DFT results

1. V<sub>2</sub>AlC–4H-SiC(000-1) interface: r2SCAN with HSE06 band edges (remark: this method failed its lab check) Schottky barrier to the conduction band 0.84 eV, Schottky barrier to the valence band 2.30 eV
2. Cl<sub>4</sub>MnNaTl in P2<sub>1</sub>/m, #11: r2SCAN + SOC magnetocrystalline energy 0.016 meV per magnetic atom
3. LuHCl in R-3m: r2SCAN+rVV10 bare conduction-electron plasma energy E<sub>p</sub> 1.64 eV, smallest principal Drude plasma energy ħω_p 0.42 eV, energy of the lowest plasmon mode 3.99 eV, onset of interband transitions 0.43 eV, width of the transparent region above the plasmon frequency 1.77 eV, solar absorptance at zero transmittance 72 %
4. Cu<sub>3</sub>NiY<sub>4</sub> in Pmm2, #25: DFT-r2SCAN abs. cross section per particle volume (small sphere in water, 400–700 nm) 25 μm²/μm³, abs. cross section per particle volume (small sphere in water, 700–1350 nm) 5.9 μm²/μm³
5. Ti2TaSb in P42/mmc, Nb substituting for Ta, 1 in 8: DFT-HSE06 substitution energy -0.31 eV
6. Ge<sub>3</sub>La<sub>10</sub>P<sub>3</sub> in P-62m, #189: DFT-r2SCAN bare conduction-electron plasma energy E<sub>p</sub> 1.65 eV, smallest principal Drude plasma energy ħω_p 1.59 eV, energy of the lowest plasmon mode 10.72 eV, solar absorptance at zero transmittance 52 %, fraction of daylight transmitted by a 10-nm-thick film 33 %, width of the hyperbolic region 0.00 eV
7. YRuZn2 in I4/mmm: DFT-r2SCAN a 4.042 Å, lattice constant c 8.192 Å, crystal density 7.957 g/cm3, mean distance to the closest neighbouring atom 2.858 Å
8. AgCoF<sub>4</sub> in Cmmm, #65: DFT-HSE06 largest sphere-integrated Co moment magnitude 3.12 μ_B, largest sphere-integrated F moment magnitude 0.16 μ_B